Pa2O2Cl5 (Cmmm, orthorhombic) | r2SCAN+rVV10 | net magnetic moment: 0.0 μB per atom